DFT results

r²SCAN gives hexagonal Laves phase Be<sub>2</sub>Re a shear modulus of elasticity of 191 GPa, a Young's modulus of 458 GPa, a transverse contraction ratio of 0.20, a mass per unit volume of 11.6 g/cm^3, a bulk modulus of elasticity of 255 GPa and an A<sub>U</sub> of 0.00. In the lab, it shows a density of 11.632 g/cm³ (X-ray density).
r²SCAN gives Y<sub>5</sub>S<sub>6</sub> in C2/m, monoclinic a shear modulus of elasticity of 49.7 GPa, a Young's modulus of 123 GPa, a transverse contraction ratio of 0.24, a mass per unit volume of 4.21 g/cm^3, a bulk modulus of elasticity of 78.2 GPa and an A<sub>U</sub> of 0.93.
r²SCAN gives NbTa in Cmmm, orthorhombic a shear modulus of elasticity of 49 GPa and a Young's modulus of 136 GPa.
r²SCAN predicts that Ga<sub>2</sub>SeS<sub>2</sub> in Cc, monoclinic has a shear modulus of elasticity of 24.1 GPa, a Young's modulus of 58.9 GPa, a transverse contraction ratio of 0.22, a mass per unit volume of 4.03 g/cm^3, a bulk modulus of elasticity of 33.7 GPa and an A<sub>U</sub> of 0.35.
r²SCAN predicts that Sr2Pt3AgGa4 in P-4m2 has a shear modulus of elasticity of 22.6 GPa, a Young's modulus of 62.8 GPa, a transverse contraction ratio of 0.39, a mass per unit volume of 9.43 g/cm^3, a bulk modulus of elasticity of 96.0 GPa and an A<sub>U</sub> of 1.3.
r²SCAN gives InWRh<sub>2</sub> in P4/mmm, tetragonal a shear modulus of elasticity of 107 GPa, a Young's modulus of 276 GPa, a transverse contraction ratio of 0.29, a mass per unit volume of 13.5 g/cm^3, a bulk modulus of elasticity of 221 GPa and an A<sub>U</sub> of 0.33.
r²SCAN predicts that Al<sub>4</sub>Ag<sub>6</sub>Ba in P-6m2, hexagonal has a shear modulus of elasticity of 27.5 GPa, a Young's modulus of 73.5 GPa, a transverse contraction ratio of 0.34, a mass per unit volume of 6.84 g/cm^3, a bulk modulus of elasticity of 75.4 GPa and an A<sub>U</sub> of 0.20.
r²SCAN gives GaZnSr in P-6m2, hexagonal a shear modulus of elasticity of 22.3 GPa, a Young's modulus of 56.3 GPa, a transverse contraction ratio of 0.26, a mass per unit volume of 4.95 g/cm^3, a bulk modulus of elasticity of 32.8 GPa and an A<sub>U</sub> of 4.1.
r²SCAN gives MgSiO<sub>3</sub> (magnesium metasilicate) in Pnma, orthorhombic a shear modulus of elasticity of 92 GPa and a Young's modulus of 226 GPa. Experiment gives MgSiO3 (orthorhombic perovskite, Pnma) a shear modulus of 184 GPa. Experiment gives MgSiO3 (phase not stated) a Young's modulus of 90 GPa (ceramic).
r²SCAN gives CuPt<sub>5</sub>Co<sub>2</sub> in I4/mmm, tetragonal a shear modulus of elasticity of 88 GPa and a Young's modulus of 234 GPa.
r²SCAN predicts that CdAgBa<sub>3</sub>S<sub>3</sub>F<sub>3</sub> in C222, orthorhombic has a shear modulus of elasticity of 26 GPa and a Young's modulus of 67 GPa.
r²SCAN gives Zn<sub>2</sub>Ni<sub>6</sub>C in P4/mmm, tetragonal a shear modulus of elasticity of 88.0 GPa, a Young's modulus of 230 GPa, a transverse contraction ratio of 0.31, a mass per unit volume of 8.61 g/cm^3, a bulk modulus of elasticity of 200 GPa and an A<sub>U</sub> of 0.50.